DFT results

monoclinic MoO₂(010) on top of GaS(0001) by r2SCAN+rVV10 (remark: this method failed a lab check: work of separation) => work of separation W_sep 0.203 J/m²
Sn₂TiAs₄ [P3̄m1] by r2SCAN+rVV10 => heat of formation -0.25 eV atom⁻¹